DFT results

According to hybrid DFT (HSE06), a random alloy of Sc0.25Y0.75VO4 (space group I41/amd) has an energy of the lowest conduction band near the k-point (0, 0, 0.19) above the valence-band top of 4.53 eV.